Simulation summary

compound  symmetry  theory  intensity reflection coefficient at 450 nm [%]  intensity reflection coefficient at 550 nm [%]  intensity reflection coefficient at 633 nm [%]  intensity reflection coefficient at 650 nm [%]
La6Mg2CoRu  Fm-3m  r2SCAN  43  56  58  58